formula & symmetry & system & method & maximum first-shell Ni–neighbour separation r$_{max}$ [angstrom] & ΔV/V [%] \\
\hline
NiB & Cmcm & at 12 GPa & PBEsol & 2.120 & -3.830 \\